Compound	Symmetry	Theory	Remark	Magnetic moment [μB/formula unit]
CaNbF6	#166	r²SCAN	the magnetic order is undecided	1.00
Rh3ZnIn3	#166	r²SCAN	-	0.51
Sr2CdAs2	Cmc21	optB86b-vdW	-	0.00
K2TlTaS4	#121	r²SCAN+rVV10	-	0.00
Zr2VN	#194	RPBE	another spin order may be lower	1.48
Ca(BrO3)2·H2O	P21/c	r²SCAN0	-	0.00
NaCaPdH6	#216	r²SCAN	-	0.00
Re4MnAlB2	P-6m2	r²SCAN	-	0.00
PdPtGe2	#11	r²SCAN	-	0.00
Cu3Au-type NaPb3	-	GGA-PBE	-	0.00
Nb5ZnSi2	#140	r²SCAN	-	0.00
Ce2CuRuSi2	#115	r²SCAN	another spin order may be lower	2.70
Co3Cu2	C2/m	GGA-PBE	another spin order may be lower	4.83
BiTaO4	Pnna	r²SCAN	-	0.00
Ba3Mn2As2Te2	#139	r²SCAN	-	0.00
manganese(II) nitride	#139	GGA-PBE	-	0.00
Tl2SrI4	#139	r²SCAN+rVV10	-	0.00
zirconium trichloride	#59	PBE0	-	0.00
europium iron garnet (Eu3Fe5O12)	-	r²SCAN+U	-	13.0
ZrTeSe4	#36	optB86b-vdW	-	0.00
VS2	P-3m1	rev-vdW-DF2	-	0.00
Co2Pt3	#69	r²SCAN	another spin order may be lower	5.25
Mo2Si	#140	revTPSS	-	0.00
B19 TiAu	-	LAK	other calculations of this phase find no net moment	1.15